PBEsol+DMFT at 600 K with U = 2.3 eV, J = 0.7 eV and a fixed double counting gives L10 PtCr (u: 2.3, j: 0.7, double counting: fixed, bands: pbesol, kelvin: 600) a magnetic ions' share of the states at the poorer edge of the gap by DMFT, taken as 0 if there is no gap or a wide band sets it of 0.00 %.